rhombohedral Li3Rh3Pd2In2 (R-3m, rhombohedral), (11-20) face by RPBE => non-dissociative CO2 adsorption energy with the RPBE functional -0.65 eV